Simulation summary

We ran PBEsol on HSE06 bands + SOC on GaAl2P2As in I-4m2 (+4.5% biaxial strain in the (001) plane) and found that its directionally averaged electron mobility at 300 K is 262.9 cm² V⁻¹ s⁻¹, its mean μ_e in the strained plane at 300 K is 372.3 cm² V⁻¹ s⁻¹, its 300 K electron mobility, perpendicular to the plane of strain is 43.98 cm² V⁻¹ s⁻¹, its directionally averaged hole mobility at 300 K is 471.3 cm² V⁻¹ s⁻¹, its hole mobility at 300 K averaged over directions in the strained plane is 362.7 cm² V⁻¹ s⁻¹ and its component of the hole mobility tensor normal to the strained plane at 300 K is 688.4 cm² V⁻¹ s⁻¹.
We ran PBEsol on HSE06 bands + SOC on tetragonal Ga4CN2O in I-42m, no. 121 and found that its directionally averaged electron mobility at 300 K is 1025 cm² V⁻¹ s⁻¹, its μ_e in the basal plane at 300 K is 1063 cm² V⁻¹ s⁻¹, its c-axis component of the electron mobility tensor at 300 K is 947.9 cm² V⁻¹ s⁻¹, its directionally averaged hole mobility at 300 K is 46.46 cm² V⁻¹ s⁻¹, its μ_h (⊥ c, 300 K) is 38.08 cm² V⁻¹ s⁻¹ and its c-axis hole mobility at 300 K is 63.23 cm² V⁻¹ s⁻¹.